First-principles data

At the r²SCAN+rVV10 with HSE06 band edges level, a H interstitial (H_i) in BeH4P2O4 (space group P4_12_12) shows a unpaired electrons (charge +1) of 0.00, a unpaired electrons (charge 0) of 1 and a unpaired electrons (charge -1) of 0.00.
At the r²SCAN level, Ir2FeMg (space group Fm-3m) shows a volume of 14.0 Å³/atom.
At the HSE level, Be3Mg2S2Se3 (space group R3m) shows a theoretical band gap of 3.21 eV.
According to r²SCAN, Ni3Tb2B6 (space group Cmmm) has a colour CIELAB (L*) of 77, a colour CIELAB (a*) of 4, a colour CIELAB (b*) of 4 and a colour CIELAB (C*) of 6.